{"compound": "Ba2 Br3 Cl1", "space_group": "P-4m2, no. 115", "method": "r2SCAN+rVV10 shifted to the HSE06 gap", "ordinary refractive index at 589 nm": 1.79, "refractive index nc at 589 nm": 1.80}